First-principles data

* Pnma PtSi(101) on P4/mmm FePd(100): r²SCAN+rVV10 separation work 3.42 J/m², smallest cross-interface atomic separation 2.38 Å, contact potential difference Φ(PtSi) − Φ(FePd) 1.14 eV